## Ba4 Mn3 O12 Ti1 (No. 166)
r2SCAN+U results
rms displacement at 298 K (Ba, c): 0.083 Å
rms displacement at 298 K (Ba, perpendicular to c): 0.072 Å
rms displacement at 298 K (Mn, c): 0.054 Å
rms displacement at 298 K (Mn, perpendicular to c): 0.057 Å
rms displacement at 298 K (Ti, c): 0.066 Å
rms displacement at 298 K (Ti, perpendicular to c): 0.065 Å

## In2GeTe (I-42d)
r2SCAN+rVV10 results
rms displacement at 298 K (In, c): 0.131 Å
rms displacement at 298 K (In, perpendicular to c): 0.132 Å
rms displacement at 298 K (Ge, c): 0.120 Å
rms displacement at 298 K (Ge, perpendicular to c): 0.124 Å
rms displacement at 298 K (Te, c): 0.118 Å
rms displacement at 298 K (Te, perpendicular to c): 0.116 Å

## K5Hf2F13 (C2/m)
DFT-r2SCAN results
rms displacement at 298 K (K, a): 0.138 Å
rms displacement at 298 K (K, b): 0.124 Å
rms displacement at 298 K (K, c): 0.130 Å
rms displacement at 298 K (Hf, a): 0.100 Å
rms displacement at 298 K (Hf, b): 0.097 Å
rms displacement at 298 K (Hf, c): 0.093 Å

## Ag2 Se4 Si1 Zn1 (No. 82)
DFT-r2SCAN results
rms displacement at 298 K (Se, c): 0.139 Å
rms displacement at 298 K (Se, perpendicular to c): 0.121 Å